Calculated properties

crystal	symmetry	system	theory	remark	result	experimental value
MgNb3O8	Cm, No. 8	-	PBEsol+U	-	ω_LO,max 971 cm^-1	-
Ni5SbSe2	I4/mmm, No. 139	-	r2SCAN+rVV10	-	real part of the dielectric function at 633 nm -6.6; imaginary relative permittivity (2nk) at 633 nm 19	-
Zr2MnCo6Sn3	Immm, No. 71	-	PET-OMat-S (machine-learned potential)	-	frequency of the lowest Γ-point optical mode (negative values denote imaginary frequencies) 101.7 cm^-1	-
K2Ba5Nb8O26	Immm, No. 71	-	r²SCAN	-	calculated band gap 2.08 eV	-
SrCaPt2Al	Imm2	-	PET-MAD-S 1.6 (machine-learned potential)	-	frequency of the lowest Γ-point optical mode (negative values denote imaginary frequencies) 84.23 cm^-1	-
BaGaGe	P6_3/mmc, No. 194	-	r2SCAN, from the Fermi surface	-	directionally averaged Drude plasma energy 3.20 eV	-
Co3ZnIn2	P4/mmm, No. 123	-	r²SCAN	With all its spins parallel, the crystal lies 21 meV per spin above this order in r2SCAN, which is far less than in the model. So its spins don't follow the model, and none of these values can be relied on	paramagnetic Curie–Weiss temperature -991 K	-
Ho2HfS5	Pnma, No. 62	-	r²SCAN	-	mean atoms-in-molecules (AIM) charge on Ho 1.97 e; mean atoms-in-molecules (AIM) charge on Hf 2.25 e; mean atoms-in-molecules (AIM) charge on S -1.24 e	-
BiTe2	C2/m, No. 12	holes	r2SCAN + SOC	The undoped crystal's own electrons and holes change the coefficient by 10 μV/K or more up to 10¹⁹ per cm³ at 300 K, up to 10¹⁹ at 600 K and up to 10²⁰ at 900 K, and the second set's often at heavier doping and lower temperature too. Those values hang on the gap, and on giving electrons and holes the same relaxation time. r2SCAN usually makes a gap too narrow. HSE06 gives these bands a gap of 0.15 eV	thermoelectric power at 300 K and a carrier density of 1e+18 cm⁻³ 64 μV/K; thermoelectric power at 300 K and a carrier density of 1e+19 cm⁻³ 171 μV/K; thermoelectric power at 300 K and a carrier density of 1e+20 cm⁻³ 97 μV/K; thermoelectric power at 300 K and a carrier density of 1e+21 cm⁻³ 41 μV/K	-
wurtzite aluminum antimonide	-	-	r2SCAN+rVV10 and r2SCAN	-	frequency of the strongest IR mode 316 cm^-1; intensity of the strongest infrared line 280 km/mol; IR intensity summed over all modes 443 km/mol; ω_LO,max 337 cm^-1	AlSb (F-43m): zone-centre LO phonon = 340 cm⁻¹ (300 K)
Hg3As2Cl2	P-1, No. 2	-	HSE06+D3	-	cell length b 5.974 Å; lattice parameter c 8.368 Å; theoretical density 6.580 g/cm3; average nearest-neighbor distance 2.446 Å; mean separation ⟨d⟩ between arsenic and its 3 closest neighbors 2.500 Å	-
neptunium (Np)	Im-3m, No. 229	-	WC	-	calculated band gap 0.00 eV	Np (phase not stated): band gap = 0 eV (metallic, no gap)
NaGdCu2F8	I422, No. 97	-	r2SCAN shifted to the HSE06 gap	-	absorption threshold for vertical transitions at α = 1 μm⁻¹ 5.72 eV; calculated energy difference ΔE (absorption onset minus band gap) 0.46 eV; absorption threshold for vertical transitions at α = 10 μm⁻¹ 7.52 eV; direct optical absorption coefficient α at λ = 589 nm 0.00 per μm; photovoltaic efficiency limit of a 0.5 μm film from direct optical transitions 0.0 %	-
Ti3Nb2Ge4	Pnma, No. 62	-	r²SCAN	-	V_zz(Nb) 3.15 ×10²¹ V/m²; η_Q(Nb) 0.53; abs(C_Q) for Nb 24.4 MHz; highest Nb NQR frequency 3.97 MHz	-
chlorobenzoic acid (C7H5O2Cl)	P2_1, No. 4	-	r2SCAN+rVV10	-	V_zz(Cl) 34.9 ×10²¹ V/m²; η_Q(Cl) 0.07; abs(C_Q) for Cl 68.9 MHz; highest Cl NQR frequency 34.5 MHz	-
MgFeGa4O8	Cm	-	r2SCAN+U	-	V_zz(Mg) 0.155 ×10²¹ V/m²; η_Q(Mg) 0.31; abs(C_Q) for Mg 0.744 MHz; highest Mg NQR frequency 0.219 MHz; V_zz(Fe) 20.3 ×10²¹ V/m²; η_Q(Fe) 0.43	-
Ca3ZnO4	P4/mmm, No. 123	-	r2SCAN + SOC	-	VB spin splitting 0.00 meV; α (VB spin splitting) 0.00 eV Å; SOC-induced conduction-band spin splitting 0.00 meV; coefficient α of the linear-in-k spin splitting in the conduction band 0.00 eV Å	-
copper indium diselenide (CuInSe2)	P3m1, No. 156	-	r2SCAN+rVV10	-	ρλ along the worst axis 335 ×10⁻¹⁶ Ω m²	-
HfWCr4	F-43m, No. 216	-	r²SCAN	-	cell volume per atom 13.7 Å³/atom	-
Co3Ir2	C2/m, No. 12	-	r²SCAN	-	C44 161 GPa; C55 80.0 GPa; C66 141 GPa; C15 41.5 GPa; C25 8.4 GPa; C35 -14.8 GPa	-
Be3Zn2S3Se2	R3m	-	GGA-PBEsol	-	frequency of the lowest Γ-point optical mode (negative values denote imaginary frequencies) 46.53 cm^-1; average electronic part of the relative permittivity 6.097; directionally averaged long-wavelength refractive index 2.469; Δn (n_e − n_o) 0.028	-
K4TlCl5	I4/m	-	r2SCAN+rVV10	-	first-order pressure coefficient of the electronic gap -55.6 meV/GPa; calculated derivative of the band gap with respect to ln V 1.21 eV; calculated hydrostatic deformation potential of the lowest direct gap (dE/d ln V) 1.19 eV; modulus of hydrostatic compression 21.7 GPa	-
CaZn9In2	R-3m	-	r²SCAN	-	Ca 3d PDOS at E_F (states/eV/Ca atom) 0.48; Zn 3d PDOS at E_F (states/eV/Zn atom) 0.009; In 5s PDOS at E_F (states/eV/In atom) 0.14; In 5p PDOS at E_F (states/eV/In atom) 0.33	-
HfTiN	P3m1, No. 156	-	r²SCAN	-	colour parameter L* 74; colour parameter a* 0.00; CIE 1976 b* coordinate 3; C* value in CIELAB color space 3	-